[PET-MAD-S 1.6 (machine-learned potential)] ordered Mg0.25Zn0.75Te [R3m] (remark: without LO-TO splitting): top optical phonon = 291 cm-1
[optB88-vdW] ordered Zr0.25Ti0.75S2 [R-3m] (remark: without LO-TO splitting): top optical phonon = 370 cm-1